With r2SCAN+rVV10, we obtain for amorphous La59Nb41 oxide (remark: a learned potential made the glass; this method failed its lab check; its conductivities tend to be low) a Allen-Feldman thermal conductivity (100 K) of 0.387 W/(m K), a Allen-Feldman thermal conductivity (150 K) of 0.506 W/(m K), a Allen-Feldman thermal conductivity (200 K) of 0.590 W/(m K), a Allen-Feldman thermal conductivity (250 K) of 0.650 W/(m K), a Allen-Feldman thermal conductivity (400 K) of 0.745 W/(m K) and a Allen-Feldman thermal conductivity (500 K) of 0.774 W/(m K).

Calculations on Y$_{6}$Bi$_{2}$O$_{6}$Te (I4/mmm) with DFT (r2SCAN) yield a volume of 19.9 Å³/atom.

With r2SCAN+U, we obtain for the (110) NaGe$_{2}$VO$_{6}$ surface (C2/c) (top layer GeO, then O, from the bulk band edges) a surface ionization energy of 5.79 eV.

With CHGNet 0.3.0 (machine-learned potential), we obtain for MgHf$_{4}$TiNi$_{6}$ (Imm2) (-1% (001) biaxial strain) a volume of 15.3 Å³/atom.

With GLLB-SC, we obtain for CH$_{4}$ (C2/c) (at p = 2 GPa) a computed band gap of 12.62 eV.

With DFT-PBEsol, we obtain for Ni$_{8}$N (P4$_{2}$/mnm) a density of 8.887 g/cm³, a mean distance to the nearest neighbour of 2.081 Å, a lattice constant a of 8.289 Å, a lattice constant c of 2.630 Å and a mean distance from the Ni site to its first shell of neighbours of 2.323 Å.

With r2SCAN+rVV10, we obtain for C$_{12}$H$_{13}$N$_{3}$ (P$\bar{1}$) a mean Bader basin volume (C) of 9.4 Å³, a mean Bader basin volume (H) of 6.0 Å³ and a mean Bader basin volume (N) of 18.4 Å³.

With HSE12, we obtain for the (100) YPd$_{7}$Si$_{2}$ surface (I4/mmm) (slab thickness = 8.0 Å) a computed band gap of 0.00 eV.